Simulation summary

When interstitial O in BaIn2O4 (P21/c) is calculated with r2SCAN with HSE06 band edges (remark: further charges may be stable), the zero phonon line (hole capture at charge -2) is 1.73 eV, the relaxation energy (hole capture at charge -2) is 0.94 eV, the mean phonon energy (hole capture at charge -2) is 24 meV, the lower bound on the Huang Rhys factor (hole capture at charge -2) is 39.9, the classical barrier to nonradiative capture (hole capture at charge -2) is 0.16 eV and the emission peak if radiative (hole capture at charge -2) is 0.78 eV. We ran r2SCAN+rVV10 with HSE06 band edges on a N(Si) center in Ga1 P1 Si1 Sr2 (P2_1/m) and found that its zero phonon line (hole capture at charge 0) is 0.29 eV, its relaxation energy (hole capture at charge 0) is 0.33 eV, its mean phonon energy (hole capture at charge 0) is 27 meV, its lower bound on the Huang Rhys factor (hole capture at charge 0) is 12.4 and its classical barrier to nonradiative capture (hole capture at charge 0) is 0.00 eV. We ran r2SCAN with HSE06 band edges on interstitial O in cubic BaZrO3 (Pm-3m) (remark: further charges may be stable) and found that its zero phonon line (hole capture at charge -2) is 2.43 eV, its relaxation energy (hole capture at charge -2) is 1.36 eV, its mean phonon energy (hole capture at charge -2) is 42 meV, its classical barrier to nonradiative capture (hole capture at charge -2) is 0.21 eV, its emission peak if radiative (hole capture at charge -2) is 1.07 eV and its emission width at 300 K (hole capture at charge -2) is 0.69 eV. We ran r2SCAN with HSE06 band edges on a Cl(O) center in O6 V2 Zn1 (Pbcn) (8d: 0.08, 0.12, 0.6) and found that its zero phonon line (hole capture at charge 0) is 2.42 eV, its relaxation energy (hole capture at charge 0) is 0.60 eV, its mean phonon energy (hole capture at charge 0) is 75 meV, its lower bound on the Huang Rhys factor (hole capture at charge 0) is 8.0, its classical barrier to nonradiative capture (hole capture at charge 0) is 1.39 eV and its emission peak if radiative (hole capture at charge 0) is 1.82 eV. When a Ge(B) center in B2 O4 Sr1 (Pbcn) is calculated with r2SCAN with HSE06 band edges (remark: further charges may be stable), the zero phonon line (electron capture at charge +1) is 3.60 eV, the relaxation energy (electron capture at charge +1) is 2.93 eV, the mean phonon energy (electron capture at charge +1) is 39 meV, the lower bound on the Huang Rhys factor (electron capture at charge +1) is 74.3 and the classical barrier to nonradiative capture (electron capture at charge +1) is 0.04 eV. We ran r2SCAN with HSE06 band edges on Zr on Si's site in reidite (ZrSiO4) (I41/a) and found that its zero phonon line (electron capture at charge +1) is 5.27 eV, its relaxation energy (electron capture at charge +1) is 1.08 eV, its mean phonon energy (electron capture at charge +1) is 67 meV, its lower bound on the Huang Rhys factor (electron capture at charge +1) is 16.1, its classical barrier to nonradiative capture (electron capture at charge +1) is 4.04 eV and its emission peak if radiative (electron capture at charge +1) is 4.18 eV. When a Sn(S) center in S4 Sn1 Sr2 (Ama2) (8c lattice site at (0.05, 0.27, 0.16) in reduced coordinates) is calculated with r2SCAN+rVV10 with HSE06 band edges, the zero phonon line (hole capture at charge 0) is 2.02 eV, the relaxation energy (hole capture at charge 0) is 0.66 eV, the mean phonon energy (hole capture at charge 0) is 22 meV, the classical barrier to nonradiative capture (hole capture at charge 0) is 0.71 eV, the emission peak if radiative (hole capture at charge 0) is 1.37 eV and the emission width at 300 K (hole capture at charge 0) is 0.45 eV. When a Zn(Sr) center in Cu2 O14 Sr9 Zn4 (C2/m) (crystallographic site 4i, (x, y, z) = (0.19, 0, 0.73)) is calculated with r2SCAN with HSE06 band edges, the zero phonon line (electron capture at charge +1) is 2.73 eV, the relaxation energy (electron capture at charge +1) is 0.77 eV, the mean phonon energy (electron capture at charge +1) is 55 meV, the lower bound on the Huang Rhys factor (electron capture at charge +1) is 13.8, the classical barrier to nonradiative capture (electron capture at charge +1) is 1.26 eV and the emission peak if radiative (electron capture at charge +1) is 1.96 eV. When Mg on Tb's site in CsTbZnSe3 (Cmcm) is calculated with r2SCAN+rVV10 with HSE06 band edges (remark: further charges may be stable), the zero phonon line (electron capture at charge 0) is 2.29 eV, the relaxation energy (electron capture at charge 0) is 0.94 eV, the mean phonon energy (electron capture at charge 0) is 18 meV, the lower bound on the Huang Rhys factor (electron capture at charge 0) is 53.0, the classical barrier to nonradiative capture (electron capture at charge 0) is 0.49 eV and the emission peak if radiative (electron capture at charge 0) is 1.35 eV. When a Ti(Ta) center in Li4 Nb3 O12 Ta1 (R3) is calculated with r2SCAN with HSE06 band edges, the zero phonon line (electron capture at charge 0) is 3.97 eV, the relaxation energy (electron capture at charge 0) is 1.10 eV, the mean phonon energy (electron capture at charge 0) is 61 meV, the lower bound on the Huang Rhys factor (electron capture at charge 0) is 18.1 and the emission peak if radiative (electron capture at charge 0) is 2.87 eV. We ran r2SCAN with HSE06 band edges on a Lu(i) center in scheelite LuVO4 and found that its zero phonon line (hole capture at charge +2) is 2.57 eV, its relaxation energy (hole capture at charge +2) is 0.71 eV, its mean phonon energy (hole capture at charge +2) is 75 meV, its lower bound on the Huang Rhys factor (hole capture at charge +2) is 9.5, its classical barrier to nonradiative capture (hole capture at charge +2) is 1.22 eV and its emission peak if radiative (hole capture at charge +2) is 1.86 eV. When a V(O) center in Ge1 Hg2 O4 (Fddd) is calculated with r2SCAN+rVV10 with HSE06 band edges (remark: further charges may be stable), the zero phonon line (hole capture at charge 0) is 1.21 eV, the relaxation energy (hole capture at charge 0) is 0.77 eV, the mean phonon energy (hole capture at charge 0) is 17 meV and the classical barrier to nonradiative capture (hole capture at charge 0) is 0.06 eV. When a N(O) center in 2H-BaNiO3 (P6_3/mmc) is calculated with r2SCAN with HSE06 band edges, the zero phonon line (hole capture at charge -1) is 2.55 eV, the relaxation energy (hole capture at charge -1) is 0.55 eV, the mean phonon energy (hole capture at charge -1) is 45 meV, the lower bound on the Huang Rhys factor (hole capture at charge -1) is 12.1, the classical barrier to nonradiative capture (hole capture at charge -1) is 1.84 eV and the emission peak if radiative (hole capture at charge -1) is 2.01 eV. We ran r2SCAN+rVV10 with HSE06 band edges on Cs vacancy in Cs2Te3 (Cmc21) (site 4a at 0 0.08 0) and found that its zero phonon line (electron capture at charge 0) is 0.75 eV, its relaxation energy (electron capture at charge 0) is 0.17 eV, its mean phonon energy (electron capture at charge 0) is 12 meV, its lower bound on the Huang Rhys factor (electron capture at charge 0) is 14.4, its classical barrier to nonradiative capture (electron capture at charge 0) is 0.51 eV and its emission peak if radiative (electron capture at charge 0) is 0.59 eV. When a N(F) center in Ca1 F1 N1 Sr1 (R3m) is calculated with r2SCAN with HSE06 band edges (remark: further charges may be stable), the zero phonon line (electron capture at charge -1) is 1.55 eV, the relaxation energy (electron capture at charge -1) is 0.58 eV, the mean phonon energy (electron capture at charge -1) is 45 meV, the lower bound on the Huang Rhys factor (electron capture at charge -1) is 12.9, the classical barrier to nonradiative capture (electron capture at charge -1) is 0.40 eV and the emission peak if radiative (electron capture at charge -1) is 0.96 eV. When a N(i) center in α-TiNI is calculated with r2SCAN+rVV10 with HSE06 band edges (remark: further charges may be stable), the zero phonon line (electron capture at charge +1) is 0.35 eV, the relaxation energy (electron capture at charge +1) is 0.47 eV, the mean phonon energy (electron capture at charge +1) is 70 meV, the lower bound on the Huang Rhys factor (electron capture at charge +1) is 6.7 and the classical barrier to nonradiative capture (electron capture at charge +1) is 0.01 eV. We ran r2SCAN with HSE06 band edges on N on O's site in La2TiO5 (Pnma) (site 4c at 0.26 0.25 0.38) and found that its zero phonon line (electron capture at charge 0) is 3.08 eV, its mean phonon energy (electron capture at charge 0) is 57 meV, its lower bound on the Huang Rhys factor (electron capture at charge 0) is 23.5, its classical barrier to nonradiative capture (electron capture at charge 0) is 0.56 eV and its emission peak if radiative (electron capture at charge 0) is 1.74 eV. We ran r2SCAN with HSE06 band edges on O vacancy in wolframite-type MgWO4 (P2/c) (site 4g at 0.28 0.39 0.06) (remark: further charges may be stable) and found that its zero phonon line (hole capture at charge +1) is 3.12 eV, its relaxation energy (hole capture at charge +1) is 1.20 eV, its mean phonon energy (hole capture at charge +1) is 57 meV, its lower bound on the Huang Rhys factor (hole capture at charge +1) is 21.0, its classical barrier to nonradiative capture (hole capture at charge +1) is 0.77 eV and its emission peak if radiative (hole capture at charge +1) is 1.92 eV. We ran r2SCAN with HSE06 band edges on a S(Hg) center in ordered Mg0.8Hg0.2S (R3m) (remark: further charges may be stable) and found that its zero phonon line (hole capture at charge -2) is 1.49 eV, its relaxation energy (hole capture at charge -2) is 0.66 eV, its emission peak if radiative (hole capture at charge -2) is 0.83 eV and its emission width at 300 K (hole capture at charge -2) is 0.45 eV. We ran DD-RSH-CAM on a Ta(i) center in As1 Ga1 and found that its zero phonon line (hole capture at charge +1) is 1.02 eV, its relaxation energy (hole capture at charge +1) is 0.22 eV, its mean phonon energy (hole capture at charge +1) is 23 meV, its lower bound on the Huang Rhys factor (hole capture at charge +1) is 9.5, its classical barrier to nonradiative capture (hole capture at charge +1) is 0.75 eV and its emission peak if radiative (hole capture at charge +1) is 0.81 eV. When a V(Se) center in Ag2 Ga2 S3 Se1 (C2) is calculated with r2SCAN with HSE06 band edges, the zero phonon line (hole capture at charge -1) is 1.46 eV, the relaxation energy (hole capture at charge -1) is 0.24 eV, the mean phonon energy (hole capture at charge -1) is 27 meV, the lower bound on the Huang Rhys factor (hole capture at charge -1) is 9.1, the classical barrier to nonradiative capture (hole capture at charge -1) is 1.55 eV and the emission peak if radiative (hole capture at charge -1) is 1.22 eV. We ran r2SCAN+rVV10 with HSE06 band edges on a Br(Se) center in Ga7 Se10 (R32) (9d: 0.59, 0, 0) (remark: further charges may be stable) and found that its zero phonon line (hole capture at charge -1) is 1.82 eV, its relaxation energy (hole capture at charge -1) is 0.66 eV, its mean phonon energy (hole capture at charge -1) is 16 meV, its lower bound on the Huang Rhys factor (hole capture at charge -1) is 41.3, its classical barrier to nonradiative capture (hole capture at charge -1) is 0.51 eV and its emission peak if radiative (hole capture at charge -1) is 1.16 eV. We ran r2SCAN with HSE06 band edges on Fe on Te's site in Bi2Te2O5(TeO3)2 (P21/c) (site 4e at 0.04 0.16 0.25) (remark: further charges may be stable) and found that its zero phonon line (hole capture at charge -2) is 2.30 eV, its relaxation energy (hole capture at charge -2) is 0.96 eV, its mean phonon energy (hole capture at charge -2) is 51 meV, its lower bound on the Huang Rhys factor (hole capture at charge -2) is 18.7, its classical barrier to nonradiative capture (hole capture at charge -2) is 0.47 eV and its emission peak if radiative (hole capture at charge -2) is 1.34 eV. When Cd vacancy in MgCdSe2 (R3m) is calculated with r2SCAN+rVV10 with HSE06 band edges, the zero phonon line (electron capture at charge -1) is 0.81 eV, the relaxation energy (electron capture at charge -1) is 0.51 eV, the mean phonon energy (electron capture at charge -1) is 28 meV, the lower bound on the Huang Rhys factor (electron capture at charge -1) is 18.0 and the classical barrier to nonradiative capture (electron capture at charge -1) is 0.04 eV.